r2SCAN predicts that tetragonal MoVW₂ [P4/mmm] has a mean Bader atomic volume of vanadium of 10.2 Å^3, a mean Bader atomic volume of tungsten of 17.6 Å^3 and a mean Bader atomic volume of molybdenum of 15.0 Å^3.
r2SCAN gives rhombohedral Au₁₇Ba₂ [R3̄m] an electric field gradient Vzz at Ba of 4.24 ×10²¹ V/m², a quadrupole asymmetry parameter for barium of 0.00, a magnitude of the Ba quadrupole coupling constant of 24.2 MHz and a frequency of the uppermost Ba NQR line of 12.1 MHz.
PET-OMAD-S (machine-learned potential) predicts that CsNa2I3 [P-3m1] has a formation energy per atom of -1.45 eV/atom.
r2SCAN gives tetragonal Fe₂HfPd₉ [P4/mmm] a site-resolved magnetic moment (Fe) of 3.63 μB.
PBEsol gives tetragonal BMo [I4₁/amd] (ε_biax = +0.8% in the (100) plane) a minimum optical phonon frequency ω_min at the Γ point (imaginary modes negative) of 159.5 cm⁻¹.
r2SCAN predicts that cubic C₃₃Si₃₁ [P4̄3m] has a magnetic moment per atom of 0.00 μB per atom.
r2SCAN+rVV10 gives the 119Sn Mössbauer effect in tetragonal At₂Cl₂Fr₂Sn [I4/mmm] a Sn IS vs. CaSnO₃ or SnO₂ of 4.10 mm/s, a tin quadrupole splitting Δ of 0.87 mm/s, an electric field gradient Vzz at Sn of -10.5 ×10²¹ V/m² and a quadrupole asymmetry parameter for tin of 0.00.
r2SCAN gives Co2B [P63/mmc] a polycrystalline shear wave velocity of 3.853 km s⁻¹ and a Debye temperature from elastic wave velocities of 614.0 K.
r2SCAN gives monoclinic FeRbSe₃V [P2₁/m] a degree of transport spin polarisation of -44 %.
TM gives orthorhombic Ir₂Pd₃RuSi₃ [Imm2] an electronic density of states near the Fermi level (within about 0.4 eV) of 0.667 states/eV per atom.
LDA gives hexagonal ordered LiBeP₀.₅As₀.₅ [P6̄m2] a computed minimum direct band gap of 1.710 eV.
r2SCAN gives rhombohedral Fe₃Ga₃Rh₂ [R3m] (remark: the magnetic order is undecided) a max. atomic moment of 3.10 μB, a volume magnetization μ0M of 0.00 T, a magnitude of the spin polarisation of the Fermi-level density of states of 0.00 % and a min(E_non-FM) − EFM of -1 meV per magnetic atom.
r2SCAN predicts that Ba 3d in orthorhombic Ba₆SbSe₄ [Cmcm] (reference: barium, in space group 229) has a binding energy relative to the Fermi level of 780.77 eV, a core-level ΔEb of 0.27 eV, an initial-state CLS of -0.37 eV and a core-level shift due to final-state effects of 0.63 eV.
r2SCAN gives monoclinic Cu₂Mg₁₁O₁₃ [C2/m] (absolute temperature 600 K) a cubic-to-harmonic force ratio in percent at classical thermal displacements of 19, a percent of heat-carrying phonon scattering due to four-phonon processes of 15 and a percentage of lattice thermal conductivity from wave-like tunnelling of 19.
r2SCAN+rVV10 predicts that Te-S-Ge glass (35 at.% S and 13 at.% Ge, balance Te) (remark: a learned potential made the glass; its conductivities tend to be high) has a Cahill-Pohl minimum thermal conductivity at 300 K of 0.26 W/(m·K), a glass-limit thermal conductivity from Cahill's formula for T ≫ ΘD of 0.27 W/(m·K), a P-wave velocity VP of 2.32 km s⁻¹ and a transverse sound velocity of 1.25 km s⁻¹.
r2SCAN+D3(BJ) predicts that rhombohedral ordered Ba₀.₅Sr₀.₅SO₄ [R3̄] (with the lattice vectors of BaSrSe₂O₈) has a minimum optical phonon frequency ω_min at the Γ point (imaginary modes negative) of 57.70 cm⁻¹, a direction-averaged optical dielectric constant of 2.510, an orientationally averaged refractive index in the long-wavelength limit of 1.584 and a birefringence n∥ − n⊥ relative to the optic axis of -0.026.
HSE06+D3 predicts that trigonal S₅₁Sb₂Sn₂₅ [P3] has a density of 4.71 g/cm^3 and a decomposition energy ΔEd (compound minus competing phases) of 32 meV per atom.
r2SCAN with spin–orbit coupling gives monoclinic Br₆In₅Na [C2/m] a valence-band spin-splitting energy of 0.00 meV, a VB spin-splitting coefficient α of 0.00 eV Å, a spin-orbit-induced spin splitting in the conduction band of 0.00 meV and a CB spin-splitting coefficient α of 0.00 eV Å.
r2SCAN gives orthorhombic Mn₆Ti₅W [Cmmm] a density of states at the Fermi level with spin-orbit coupling of 0.73 per eV per atom and a SOC-corrected cohesive energy of 4.28 eV/atom.
r2SCAN+rVV10 predicts that trigonal FRhS [P3m1] has a 1D u_rms(Rh) at 0 K of 0.034 Å, a 1D u_rms(S) at 0 K of 0.044 Å and a 1D u_rms(F) at 0 K of 0.062 Å.
r2SCAN predicts that monoclinic AsTe₅Ti₄ [C2/m] has a reflectance at a wavelength of 450 nm of 39 %, a reflectance at a wavelength of 550 nm of 34 %, a reflectance at a wavelength of 633 nm of 40 % and a reflectance at a wavelength of 650 nm of 41 %.
r2SCAN+rVV10 and r2SCAN predicts that trigonal HfSSe [P3m1] (remark: signs depend on the cell's orientation) has an e15 coefficient of -0.05 C m⁻², an e22 coefficient of -0.19 C m⁻², an e31 coefficient of -0.06 C m⁻² and an e33 coefficient of -0.01 C m⁻².
AFQMC on the volume (with the RPA's size correction) predicts that Sr2MgTeO6 [C2/m] has a B_AFQMC of 141.6 GPa, a volume from auxiliary-field quantum Monte Carlo of 12.35 Å^3/atom and an auxiliary-field quantum Monte Carlo correction to the volume of -0.7 %.
rigid-ion Morse (force field) gives hexagonal ordered Ba₀.₅Ca₀.₅O [P6̄m2] a volume per atom of 16.9 Å^3/atom.
HSE06 gives trigonal Au₂CaGe₂Y [P3̄m1] a C33 of 68.24 GPa, a C44 of 37.76 GPa, a Voigt-Reuss-Hill Poisson ratio ν_VRH of 0.272, a polycrystalline longitudinal sound velocity of 3.815 km s⁻¹, a polycrystalline shear wave velocity of 2.134 km s⁻¹ and a Debye temperature from elastic wave velocities of 253.6 K.
r2SCAN gives monoclinic ordered YSe₀.₂S₀.₈ [C2/m] an Y-4d N(EF) per eV per Y atom of 0.75, a Se-4p N(EF) per eV per Se atom of 0.081 and a S-3p N(EF) per eV per S atom of 0.075.
r2SCAN+rVV10 predicts that Pt5IrSe12 [C2/m] has a minimum iridium–selenium bond distance d_min of 2.49 Å and a minimum platinum–selenium bond distance d_min of 2.51 Å.
r2SCAN with HSE06 band edges predicts that a Br-on-N antisite (Br_N) in orthorhombic Br₃Li₆N [Ibca] (Wyckoff position 8a (0, 0, 0)) (remark: further charges may be stable) has a number of unpaired spins in charge state +2 of 0.00, a number of unpaired spins in charge state +1 of 1 and a number of unpaired spins in charge state 0 of 0.00.
r2SCAN+rVV10 gives orthorhombic Cs₂MoSe₄ [Pnma] (absolute temperature 300 K) a lattice heat conductivity of 0.35 W/(m·K), a κL (isotopically pure) of 0.35 W/(m·K), a lattice thermal conductivity at a grain size of 100 nm of 0.31 W/(m·K), a thermal diffusivity of the lattice of 0.32 mm²/s, a CV of 1.10 MJ/(m³ K) and an anharmonic phonon linewidth as a percentage of phonon frequency (weighted by heat capacity) of 4.5.
r2SCAN gives monoclinic GaLi₃Zn [P2₁/m] a Zn-3d N(EF) per eV per Zn atom of 0.005, a Ga-4s N(EF) per eV per Ga atom of 0.037 and a Ga-4p N(EF) per eV per Ga atom of 0.42.
HSE06 gives monoclinic Fe₂Mn₂NiPd [P2/m] a minimum optical phonon frequency ω_min at the Γ point (imaginary modes negative) of 77.21 cm⁻¹.
r2SCAN+SOC gives monoclinic Ta₃W₂ [C2/m] a volume per atom of 17.0 Å^3/atom.